DFT results

h-BN in P63/mmc, Mg on B's site next to a vacancy of B; PBE0 (remark: Mg_B–v_B(-2) may not be converged; Mg_B–v_B(-3) may not be converged; Mg_B–v_B can rearrange into a lower defect); (2−/3−) triple acceptor level above the valence band: 5.27 eV
Eu$_2$GeMoO$_8$ in #82; DFT-r2SCAN; E$_f$: -2.60 eV per atom
Th$_3$Mn$_9$Fe$_2$B$_4$ (thorium manganese iron boride) in #191; DFT-r2SCAN; max. atomic moment: 2.78 μ_B; net magnetization: 1.28 T; absolute spin polarisation at the Fermi level: 46 %; energy by which FM order is favored over the best competing order: 29 meV per magnetic atom
InZr$_3$CN in #164; DFT-r2SCAN; plasma frequency ω$_p$: 2.78 eV; RMS Fermi velocity: 3.34 ×10⁵ m/s; product of electrical resistivity ρ and carrier mean free path λ: 24.3 ×10⁻¹⁶ Ω m²; lowest Drude plasma frequency: 1.47 eV; maximum Drude plasma frequency: 3.25 eV; ρλ product along the best axis: 18.0 ×10⁻¹⁶ Ω m²
Ti2WMoS2Se6 in Pmm2; vdW-DF-cx (remark: doubtful: it includes the strain energy of another functional's geometry); excess enthalpy over a mechanical mixture of Pmm2 W$_3$MoS$_2$Se$_6$ and Pmm2 Ti$_3$MoS$_2$Se$_6$: 38.18 meV atom⁻¹
Lu$_3$RhS$_6$ (lutetium rhodium sulfide) in #43; r2SCAN+rVV10; crystal density: 6.21 g/cm^3; energy above the lowest-energy combination of other phases: 85 meV atom⁻¹; E$_{coh}$: 5.63 eV per atom
intermetallic CrNi$_7$ in #123; DFT-r2SCAN; volume-specific absorption cross-section σ$_{abs}$/V of a small sphere in H₂O (400–700 nm): 11 μm²/μm³; volume-specific absorption cross-section σ$_{abs}$/V of a small sphere in H₂O (700–1350 nm): 3.2 μm²/μm³
C$_{20}$H$_{22}$N$_4$O$_6$S$_2$ in #2; r2SCAN+rVV10 shifted to the HSE06 gap; RI (long-wavelength limit): 1.75; optical permittivity ε$_{opt}$: 3.08; refractive index at a wavelength of 589 nm: 1.81; long-wavelength birefringence: 0.418; double refraction for 589 nm light: 0.484; Abbe coefficient: 18
intermetallic TaPd$_3$Au$_2$ in #65; DFT-r2SCAN; Ta 5d contribution to N(E$_F$) in states per eV per Ta atom: 0.88; Pd 4d contribution to N(E$_F$) in states per eV per Pd atom: 0.16; Au 5d contribution to N(E$_F$) in states per eV per Au atom: 0.054
GeO$_2$N in #6; r2SCAN+rVV10; effective electron mass in the b direction: 0.36 m_0; m$_e$* along a: 0.76 m_0
V3Cr3Ge2 in R32, (10-10) surface, 9.4 Å film; DFT-PBEsol; surface energy γ: 2.94 J m-2
KGdMgS$_3$ (potassium gadolinium magnesium sulfide) in #11; r2SCAN+rVV10; magnetic moment per atom: 0.00 μB per atom